{"compound": "CuMnO2", "space_group": "C2/m", "method": "r²SCAN+U+rVV10", "ΔEf [eV per atom]": -1.49}
{"compound": "intermetallic SrGa4", "space_group": "I4/mmm", "method": "PBEsol", "ΔEf [eV per atom]": -0.45}